First-principles data

Cd4ZnS5 [R3m]; r2SCAN+rVV10; total spin moment per formula unit 0.00 μB
Cd2Al2S5 [P-4]; r2SCAN+rVV10; total magnetic moment 0.00 μB/formula unit
tetradymite-type Sb2Te2Se; rev-vdW-DF2; total spin moment 0.00 μB/formula unit
MgSb2 [Pna21]; r2SCAN+rVV10; total spin moment 0.00 μB per formula unit